monoclinic La2Hf2O7 (#12)
functional: MACE-MPA-0 (machine-learned potential)
cell volume V: 403.8 Å³
number of atoms in the cell: 22

H2FeO2 (P-3m1)
functional: rev-vdW-DF2
volume of the unit cell (5 atoms): 40.11 Å³